First-principles data

Compound; Symmetry; Method; Result
Na2LiGdBr6; No. 146; r2SCAN+rVV10; "hull distance 23 meV atom⁻¹; E_coh 3.60 eV/atom; ρ 3.99 g cm⁻³"
Sc3GeS2; No. 71; r2SCAN meta-GGA; E_form -1.76 eV/atom